r2SCAN run on MgCu2In2 (space group No. 164) finished: colour parameter L* = 84, CIE a* = -3, b* value = -6, metric chroma C*ab = 6
r2SCAN run on Sr4LaAg5 (space group No. 123) finished: colour parameter L* = 71, CIE a* = -3, b* value = -4, metric chroma C*ab = 5
r2SCAN run on Ca3Rh9Sn3Si2 (space group No. 189) finished: colour parameter L* = 77, CIE a* = 0.00, b* value = 2, metric chroma C*ab = 2
r2SCAN run on Ca2Pd8As (space group No. 38) finished: colour parameter L* = 82, CIE a* = -2, b* value = 5, metric chroma C*ab = 5
r2SCAN run on Y2HfPd9 (space group P4/mmm) finished: colour parameter L* = 80, CIE a* = -1, b* value = -4, metric chroma C*ab = 4
r2SCAN run on Mg3Rh4Sn (space group No. 123) finished: colour parameter L* = 79, CIE a* = -1, b* value = 4, metric chroma C*ab = 4
r2SCAN run on CaY2In3 (space group No. 123) finished: colour parameter L* = 83, CIE a* = -3, b* value = -1, metric chroma C*ab = 3
r2SCAN run on Y3Cu3Al8 (space group No. 71) finished: colour parameter L* = 80, CIE a* = 1, b* value = 0.00, metric chroma C*ab = 1
r2SCAN run on ordered Ta0.5Nb0.5C (space group No. 160) finished: colour parameter L* = 79, CIE a* = 2, b* value = 3, metric chroma C*ab = 4
r2SCAN run on IrPdAs (space group No. 129) finished: colour parameter L* = 80, CIE a* = -1, b* value = 7, metric chroma C*ab = 7
r2SCAN run on Sr2Ga7Al (space group P-4m2) finished: colour parameter L* = 81, CIE a* = 1, b* value = -3, metric chroma C*ab = 4
r2SCAN run on CuAu6Al2 (space group No. 69) finished: colour parameter L* = 87, CIE a* = 2, b* value = 11, metric chroma C*ab = 11